r2SCAN gives Gd2W2O9 (space group P21/c) a phonon mean free path at 50% cumulative lattice thermal conductivity at 300 K (BTE, r2SCAN) of 21.9 nm and a relative weight of four-phonon processes in the scattering of heat-conducting phonons at 300 K (r2SCAN Boltzmann transport) of 4.5 %.
r2SCAN gives TlAs (space group F-43m) a phonon mean free path at 50% cumulative lattice thermal conductivity at 300 K (BTE, r2SCAN) of 306.5 nm and a relative weight of four-phonon processes in the scattering of heat-conducting phonons at 300 K (r2SCAN Boltzmann transport) of 54.0 %.